First-principles data

With r²SCAN shifted to the HSE06 gap, we obtain for RhCoRbSe3 (space group P21/m, monoclinic) a calculated onset–gap separation (E_onset − E_gap) of 0.18 eV, an energy at which direct absorption first reaches 10 per micrometre of 2.02 eV and an ideal solar cell efficiency η (thickness L = 0.5 μm, direct absorption) of 20.9 %.
Calculations on PtVNb2 (space group P42/mmc, tetragonal) with r²SCAN + SOC yield a magnetocrystalline anisotropy coefficient of 1.91 MJ/m³ and an E_MAE of 0.78 meV per magnetic atom.
Calculations on Y migration by the vacancy mechanism in TiO2 (anatase, on Ti's site, paired with a vacancy of Ti, charge -5) with RPA+ on HSE06's orbitals (remark: The guest and the vacancy have formal charges of one sign, so they may repel, and be kept together only by the definition; this method missed its lab check) yield a migration barrier along [0 1 0] of 2.10 eV.
When Ba (Im-3m) is measured, the shear modulus is 4.9 GPa (bcc), the Young's modulus is 12.4 GPa (bcc), the Poisson's ratio is 0.28 (bcc), the C11 is 12.6 GPa (single crystal) and the C12 is 8 GPa (single crystal). Calculations on body-centered cubic Ba with DFT (LDA) yield a shear modulus of a randomly oriented polycrystal of 6.54 GPa, an isotropic modulus of elasticity E of 16.1 GPa, a ν_iso of 0.235, a C11 of 13.6 GPa, a C12 of 8.5 GPa and a C13 of 8.5 GPa.